DFT results

When In3AsSe6 (space group P-1) is calculated with r²SCAN+rVV10, the hole mass (at 34° from [10−1]) is 0.38 m_e, the hole mass (at 22° from [101]) is 0.68 m_e and the hole mass (at 3° from the normal to the ac plane) is 7.5 m_e.
When ZrOF2 (space group Pnna) is calculated with DFT (r2SCAN), the hole mass (along b) is 0.81 m_e.
We ran r²SCAN+U+rVV10 on CsCd2VCl8 (space group No. 2) and found that its hole mass (at 11° from [11−1]) is 9.5 m_e and its hole mass (at 21° from the normal to the bc plane) is 20 m_e.
We ran r²SCAN+rVV10 on barium thioaluminate (BaAl2S4) (space group No. 66) and found that its hole mass (along b) is 0.95 m_e, its hole mass (along a) is 1.7 m_e and its hole mass (along c) is 1.9 m_e.
When Sm(HSeO3)(SeO3)·2H2O (space group P212121) is calculated with r²SCAN+rVV10, the hole mass (along a) is 4.6 m_e, the hole mass (along c) is 19 m_e and the hole mass (along b) is 27 m_e.
When Li3Zr4F19 (space group No. 2) is calculated with DFT (r2SCAN), the hole mass (along a) is 1.9 m_e.
When Li3W(PO4)2 (space group C2/m) is calculated with r²SCAN+U, the hole mass (at 3° from the normal to the bc plane) is 18 m_e and the hole mass (along b) is 18 m_e.
When FrMnMo2O8 (space group C2/m) is calculated with r²SCAN+U, the hole mass (at 4° from the normal to the bc plane) is 8.9 m_e, the hole mass (along b) is 26 m_e and the hole mass (at 4° from c) is 44 m_e.